* Sn₂Cr (P6₂22, no. 180): r²SCAN+rVV10 (remark: not the ground state) magnetic moment 3.83 μB/formula unit
* Co2CuAl (P3m1): LAK (remark: another spin order may be lower) total magnetic moment per formula unit 3.59 μB
* CdSc2O4 (Fd-3m): r²SCAN total spin moment per formula unit 0.00 μB
* Mn5PtPdNi3 (Amm2): r²SCAN (remark: another spin order may be lower) net moment per formula unit 23.15 μB
* Ni₂YB₂C (I4/mmm, no. 139): r²SCAN0 magnetic moment per formula unit 0.00 μB
* Sb₄Se₃ (R-3m, no. 166): r²SCAN+rVV10 magnetic moment per formula unit 0.00 μB
* InZn₂AgSe₄ (I-4, no. 82): r²SCAN magnetic moment 0.00 μB/formula unit
* rock-salt CaO (Fm-3m, no. 225): r²SCAN net magnetic moment 0.00 μB per formula unit
* GaPtNi₂ (P4/mmm, no. 123): r²SCAN magnetic moment per formula unit 1.0 μB
* BiErBa₂O₆ (Fm-3m, no. 225): r²SCAN (remark: another spin order may be lower) magnetic moment 3.0 μB per formula unit
* TaCuAg₂S₄ (P-42m, no. 111): r²SCAN net magnetic moment 0.00 μB per formula unit
* HAsO₃ (P-1, no. 2): r²SCAN+rVV10 total spin moment 0.00 μB per formula unit
* Ni3TeO6 (R3): HSE (remark: in its own antiferromagnetic order) total magnetic moment 0.00 μB per formula unit
* PtMnO₃ (R-3, no. 148): PBE+U magnetic moment 0.00 μB/formula unit
* Be₃Sc₄Si₅ (P-6m2, no. 187): r²SCAN total spin moment 0.00 μB per formula unit
* Os₂RuZr₃B₃ (Pmma, no. 51): r²SCAN total spin moment per formula unit 0.00 μB
* Co₂Rb₆O₇ (P2₁/c, no. 14): r²SCAN+U total magnetic moment 0.00 μB/formula unit
* RhIrAl2 (P4/mmm): r²SCAN magnetic moment per formula unit 0.00 μB
* CoMnRb₂H₆ (I4/mmm, no. 139): r²SCAN magnetic moment per formula unit 0.00 μB
* BeMg₂Si₃N₆ (Cc, no. 9): r²SCAN magnetic moment 0.00 μB per formula unit
* Y2NiSiCl2 (P3m1): r²SCAN+rVV10 (remark: the magnetic order is undecided) magnetic moment 0.52 μB per formula unit
* Mo₄Sr₄O₁₁ (C2/m, no. 12): r²SCAN total spin moment 0.00 μB per formula unit
* MoHg₃O₆ (R-3, no. 148): r²SCAN+rVV10 magnetic moment per formula unit 0.00 μB
* NbHfTe (P4/nmm, no. 129): r²SCAN+rVV10 net moment 0.00 μB/formula unit
* FeZnNa₂F₇ (Ima2, no. 46): r²SCAN net moment 0.00 μB/formula unit
* Pb₂MnSr (P4/nmm, no. 129): revPBE magnetic moment per formula unit 0.00 μB
* Rb2LiPtF5 (P4/mmm): r²SCAN+rVV10 magnetic moment per formula unit 0.00 μB
* UCu2Si2 (I4/mmm): GGA-PBEsol (remark: other calculations of this phase find no net moment) total magnetic moment 2.32 μB/formula unit
* Sn₂Sr₃Li₂ (Immm, no. 71): r²SCAN (remark: the magnetic order is undecided) magnetic moment 0.41 μB per formula unit
* C14 Laves phase Fe₂Nb: optB88-vdW net moment m per formula unit 0.43 μ_B
* NaH₆B (Fdd2, no. 43): HSE magnetic moment 0.00 μB/formula unit
* Sn₁₂Zn₂K₄Ge₉ (P4₂/mmc, no. 131): r²SCAN net moment 0.00 μB/formula unit